{"compound": "MgZn₂O₃", "space_group": "P3̄m1", "method": "rigid-ion Morse (force field)", "unit-cell volume (Z = 1) [Å³]": 55.24, "volume per atom [Å³]": 9.207}
{"compound": "Ba₂Ir₃PtSn₄", "space_group": "P4̄m2", "method": "r2SCAN meta-GGA", "unit cell volume [Å³]": 236.2, "number of atoms in the cell": 10}